[r²SCAN0] Rb3TlF6 (space group Fm-3m): net magnetic moment = 0.00 μB per formula unit
[DFT (PBE)] alabandite (MnS) (remark: not the ground state): net magnetic moment = 4.53 μB per formula unit
[DFT (r2SCAN)] ScTi₃V₄Mo₄B₈C₄ (space group Cmmm, No. 65): net magnetic moment = 0.00 μB per formula unit
[r²SCAN+U] β-NiC₂O₄: net moment per formula unit = 0.00 μB